At the r2SCAN+rVV10 and r2SCAN level, CdIn2Se4 (cadmium indium selenide) [I-42m] shows a highest thickness-shear piezoelectric coupling K² of 2.7 %, a maximum effective transverse piezoelectric coefficient e31,f of 0.27 C m⁻² and an energy harvesting figure of merit in the optimum orientation of 0.81 GPa.